Simulation summary

With r2SCAN, we obtain for Ti4Fe4Si7 (I4/mmm) a cell volume of 775.2 Å³, a number of atoms in the cell of 60 and a volume per atom of 12.92 Å³.
Calculations on monoclinic NbPtTe₄ (P2/m) with PBE+D3(BJ) yield a cell volume of 154.2 Å³ and a number of formula units Z of 1.
Calculations on monoclinic Ca₁₆PdSi₇O₃₂ (Cm) with r2SCAN yield a cell volume of 1556 Å³ and a number of formula units Z of 2.
Calculations on La2Ni2Al (Cmmm) with r2SCAN yield a cell volume (10 atoms) of 217.8 Å³.
With MACE-MPA-0 (machine-learned potential), we obtain for hexagonal Sr₂PdCuP₂ (P6̄m2) a cell volume (Z = 1) of 130.4 Å³.
Calculations on WN (P63mc) with r2SCAN yield a cell volume of 46.67 Å³ and a number of formula units Z of 2.
With r²SCAN-L, we obtain for tetragonal Ag₄Au₂TaNbS₈ (P4̄m2) a cell volume of 444.3 Å³ and a number of formula units Z of 1.
Calculations on tetragonal SrZnPF (P4/nmm) with r²SCAN+rVV10 yield a cell volume (Z = 2) of 143.0 Å³.
Calculations on monoclinic Ni₂Cu₂Al₃ (C2/m) with PBE yield a cell volume (Z = 2) of 176.5 Å³.
With PBEsol, we obtain for trigonal Pt₉Cd₂In (P3̄m1) a cell volume of 189.6 Å³ and a number of atoms in the cell of 12.
Calculations on rhombohedral Ba₃Sb₂O₈ (R3̄m) with LDA yield a cell volume (hexagonal axes, Z = 3) of 648.6 Å³.
Calculations on rhombohedral Sn₂S₃Te (R3̄m) with LDA yield a cell volume (hexagonal axes) of 890.6 Å³, a number of formula units Z of 6 and a volume per atom of 24.74 Å³.
Calculations on orthorhombic Ag₄AlVO₆ (F222) with SevenNet-l3i5 (machine-learned potential) yield a cell volume of 1204 Å³ and a number of atoms in the cell of 96.
With r2SCAN, we obtain for rhombohedral Sr₂RuIrO₆ (R3̄) a cell volume (hexagonal axes) of 366.3 Å³ and a number of formula units Z of 3.
Calculations on orthorhombic Pb₃SeTe₂ (Cmmm) with r2SCAN yield a cell volume of 362.9 Å³ and a number of atoms in the cell of 12.
Calculations on rhombohedral ferric oxide (R3̄c) with MACE-MPA-0 (machine-learned potential) yield a cell volume (hexagonal axes, Z = 6) of 327.3 Å³.